DFT results

- Y6PtCu5 in #65: r²SCAN mean Bader basin volume (Y) 16.3 Å³, mean Bader basin volume (Pt) 31.3 Å³, mean Bader basin volume (Cu) 24.2 Å³